Computed values

We ran PBEsol on tetragonal MgWO$_{4}$ (I4$_{1}$/a, No. 88) and found that its unit-cell volume is 259.4 Å³ and its number of formula units Z is 4. We ran r2SCAN on Zr3BN5 (Pmmm) and found that its unit cell volume is 129.2 Å³ and its number of formula units Z is 1. We ran r2SCAN+U on melilite-type Ba$_{2}$MnGe$_{2}$O$_{7}$ and found that its unit cell volume is 401.8 Å³ and its number of atoms in the cell is 24. When Cd2ZnSe3 (I-4m2) is calculated with MACE-MPA-0+D3(BJ) (machine-learned potential), the volume of the conventional unit cell is 320.8 Å³ and the number of formula units Z is 2. When C40 VSi2 (P6422) is calculated with B3LYP, the unit cell volume is 115.6 Å³, the number of atoms in the cell is 9 and the volume per atom is 12.84 Å³. When monoclinic Ba$_{2}$NiRuTe$_{6}$ (P2/m, No. 10) is calculated with r2SCAN, the volume of the unit cell is 2599 Å³ and the number of formula units Z is 8. When orthorhombic RuCo$_{2}$Si$_{6}$ (Immm, No. 71) is calculated with PW91, the conventional cell volume is 248.5 Å³ and the number of formula units Z is 2. We ran PBEsol on trigonal TaGeSi (P3$_{2}$12, No. 153) and found that its volume of the unit cell (9 atoms) is 135.9 Å³ and its volume per atom is 15.10 Å³. When rhombohedral NaYS$_{2}$ (R$\bar{3}$m, No. 166) is calculated with LDA, the volume of the conventional unit cell (hexagonal axes) is 255.2 Å³, the number of formula units Z is 3 and the volume per atom is 21.27 Å³. We ran PET-OMat-S (machine-learned potential) on tetragonal LaWN$_{2}$ (P4/mmm, No. 123) and found that its conventional cell volume is 57.95 Å³ and its number of atoms in the cell is 4. When BaCd2S3 (Immm) is calculated with HSEsol, the unit cell volume (Z = 2) is 282.3 Å³. We ran LDA on orthorhombic W$_{3}$MoS$_{8}$ (Pmm2, No. 25) and found that its unit cell volume is 206.0 Å³ and its number of formula units Z is 1. When 4H-PbI$_{2}$ (P6$_{3}$mc, No. 186) is calculated with r2SCAN+D3(BJ), the unit-cell volume is 258.1 Å³ and the number of atoms in the cell is 6. We ran r2SCAN on orthorhombic Al$_{3}$PAs$_{2}$ (Pmm2, No. 25) and found that its volume of the unit cell is 264.9 Å³ and its number of atoms in the cell is 12. We ran r2SCAN on tetragonal CsLiZnS$_{2}$ (I$\bar{4}$m2, No. 119) and found that its unit cell volume (10 atoms) is 231.5 Å³. When baryte (BaSO$_{4}$) is calculated with revPBE, the unit-cell volume is 379.2 Å³, the number of formula units Z is 4 and the volume per atom is 15.80 Å³. When ScAl4B3N8 (P3m1) is calculated with rev-vdW-DF2, the unit cell volume (Z = 1) is 130.3 Å³ and the volume per atom is 8.141 Å³. When Ag2NaAsSe4 (I-4) is calculated with r2SCAN, the cell volume V is 438.8 Å³, the number of atoms in the cell is 16 and the volume per atom is 27.42 Å³. When tetragonal Ti$_{2}$TaNbRu$_{2}$Al$_{10}$ (I4/mmm, No. 139) is calculated with PBEsol, the unit cell volume is 484.9 Å³ and the number of formula units Z is 2. When Sr2AlNbO6 (Fm-3m) is calculated with HSE06, the volume of the conventional unit cell is 469.2 Å³, the number of formula units Z is 4 and the volume per atom is 11.73 Å³. We ran r2SCAN+U on Na2Cd2O3 (I41md) and found that its cell volume V (Z = 4) is 429.0 Å³. We ran r2SCAN on tetragonal Y$_{2}$MgGa$_{2}$ (P4/mbm, No. 127) and found that its unit cell volume (Z = 2) is 233.3 Å³. We ran r2SCAN+rVV10 on monoclinic CoCl$_{3}$ (C2/m, No. 12) and found that its unit cell volume (Z = 4) is 317.0 Å³. We ran r2SCAN on cubic TiTc$_{2}$Sb (Fm$\bar{3}$m, No. 225) and found that its unit-cell volume (16 atoms) is 249.9 Å³. When orthorhombic MgSiB$_{4}$ (Pmmm, No. 47) is calculated with PBEsol, the conventional cell volume (6 atoms) is 53.37 Å³ and the volume per atom is 8.896 Å³. We ran RPBE on ST12 Si and found that its volume of the unit cell is 225.4 Å³, its number of atoms in the cell is 12 and its volume per atom is 18.79 Å³. We ran r2SCAN on Na4CuCl5 (C2/m) and found that its unit cell volume (Z = 8) is 1795 Å³ and its volume per atom is 22.44 Å³. When orthorhombic LaCo$_{2}$Pt$_{3}$ (Pmma, No. 51) is calculated with r2SCAN, the volume of the unit cell (Z = 2) is 209.6 Å³. We ran r2SCAN on tetragonal LiFeP (P4/nmm, No. 129) and found that its unit cell volume (6 atoms) is 83.94 Å³. When K3SbS4 (I-43m) is calculated with HSE06, the unit-cell volume (Z = 2) is 477.8 Å³ and the volume per atom is 29.86 Å³. We ran LDA on orthorhombic CoTe$_{2}$ (Pnnm, No. 58) and found that its volume of the unit cell is 124.5 Å³ and its number of formula units Z is 2. When cubic Mg$_{6}$BiSbN (F$\bar{4}$3m, No. 216) is calculated with PET-MAD-S 1.6 (machine-learned potential), the unit cell volume is 715.7 Å³ and the number of atoms in the cell is 36.